DFT results

Sc3RuRh2Ga3 (P-62m) | LDA (VWN) | calculated band-gap energy 0.00 eV
Ba3Rh3In (Cmcm) | DFT-r2SCAN | unscreened Drude plasma energy 2.44 eV | minimum unscreened plasma energy over polarizations 1.94 eV | lowest volume plasmon energy Ep 9.75 eV | absorptance averaged over the solar spectrum in the opaque limit 48 % | luminous transmittance of a 10 nm thick film 27 % | hyperbolic window width 0.00 eV
NdCrBeB3 (Cmmm), (2 2 1) surface | DFT-r2SCAN | surface energy σ 2.05 J m-2
BaSrHf3S8 (Cm) | MVS | harmonic average of the effective mass of holes over crystal directions 1.729 m_e